Computed values

PBE with spin-orbit coupling, by independent particles and with the shift to HSE06's gap gives trigonal BiTeI in P3m1 (gap: HSE06, wavelength: 589, thickness: 500) an ion-clamped dielectric constant (independent-particle approximation, SOC included) of 16.09.

PBE with spin-orbit coupling, by independent particles and with the shift to r2SCAN+rVV10's gap gives orthorhombic GeSe in Cmcm (gap: own, wavelength: 589, thickness: 500) an ion-clamped dielectric constant (independent-particle approximation, SOC included) of 29.64.

PBE with spin-orbit coupling, by independent particles and with the shift to HSE06's gap gives Lu2AgAuTe4 in P21 (gap: HSE06, wavelength: 589, thickness: 500) an ion-clamped dielectric constant (independent-particle approximation, SOC included) of 10.52.